Calculated properties

1. Bi2SnMg8 (space group C2/m): r2SCAN average net Bader charge per Mg atom 1.02 e, average net Bader charge per Sn atom -3.17 e, average net Bader charge per Bi atom -2.48 e
2. Bi2GdLi2Na (space group P-3m1): r2SCAN average net Bader charge per Na atom 0.79 e, average net Bader charge per Li atom 0.86 e, average net Bader charge per Gd atom 1.59 e, average net Bader charge per Bi atom -2.05 e